{"formula": "intermetallic Pt2AgAu5", "sg": "I4/mmm", "xc": "r²SCAN", "unit cell volume [Å³]": 269.7, "number of formula units Z": 2}
{"formula": "rubidium oxide Rb2O", "sg": "R-3m", "xc": "HSE06+D3", "unit cell volume (hexagonal axes) [Å³]": 267.4, "number of formula units Z": 3}